Calculated properties

[r²SCAN+U] FeO4Ta [Pbcn, #60], T = 300 K: frequency at which the normalised accumulated lattice thermal conductivity for 100 nm crystallites reaches 50% = 90 1/cm, frequency at which the normalised accumulated lattice thermal conductivity for 100 nm crystallites reaches 90% = 266 1/cm
[r²SCAN] ZnS2O7 [P-1], at 300 K: frequency at which the normalised accumulated lattice thermal conductivity for 100 nm crystallites reaches 50% = 54 1/cm
[r²SCAN+rVV10] AlSiTe [R-3m, #166], T = 300 K: frequency at which the normalised accumulated lattice thermal conductivity for 100 nm crystallites reaches 50% = 86 1/cm, frequency at which the normalised accumulated lattice thermal conductivity for 100 nm crystallites reaches 90% = 194 1/cm
[r²SCAN] Gd3Y13O24 [C2], at 300 K: frequency at which the normalised accumulated lattice thermal conductivity for 100 nm crystallites reaches 50% = 70 1/cm, frequency at which the normalised accumulated lattice thermal conductivity for 100 nm crystallites reaches 90% = 166 1/cm